Calculated properties

Within r2SCAN+D3(BJ), α-lead(II) oxide in P4/nmm, no. 129 is found to have a conventional cell volume of 80.18 Å³, a number of formula units Z of 2 and a volume per atom of 20.05 Å³.

BiGeTe₃ in R3̄, no. 148 was studied in rev-vdW-DF2, where its conventional cell volume (hexagonal axes, Z = 6) equals 1010 Å³.

Within PBEsol, Ba₂Ca₃Ge in R3̄m, no. 166 is found to have a conventional cell volume (hexagonal axes) of 681.7 Å³ and a number of formula units Z of 3.

Within PBEsol, AuBi₂O₆Ru in R3, no. 146 is found to have a conventional cell volume (hexagonal axes, 30 atoms) of 420.5 Å³ and a volume per atom of 14.02 Å³.

Within LDA, Mg₈Pb₃Si in Pm3̄m, no. 221 is found to have a conventional cell volume (12 atoms) of 296.1 Å³.

Within r²SCAN, MgSi in P2₁/m, no. 11 is found to have a conventional cell volume (Z = 2) of 76.20 Å³ and a volume per atom of 19.05 Å³.

TiSiO4 in C2 was studied in PBEsol, where its conventional cell volume equals 434.7 Å³ and its number of formula units Z equals 4.

Si₂O₃ (silicon sesquioxide) in P6̄2c, no. 190 was studied in r²SCAN, where its conventional cell volume (Z = 2) equals 153.9 Å³.

Within r²SCAN, Ga₂Sc₃Tc in P3̄m1, no. 164 is found to have a conventional cell volume (6 atoms) of 107.8 Å³ and a volume per atom of 17.96 Å³.

Within PBEsol, CaO₆Ru₂Zr in R32, no. 155 is found to have a conventional cell volume (hexagonal axes) of 325.0 Å³ and a number of formula units Z of 3.

AgH₆Rb₂Rh in P3̄m1, no. 164 was studied in HSE06, where its conventional cell volume equals 168.3 Å³ and its number of formula units Z equals 1.

bcc lithium was studied in r2SCAN+D3(BJ), where its conventional cell volume (2 atoms) equals 40.40 Å³ and its volume per atom equals 20.20 Å³.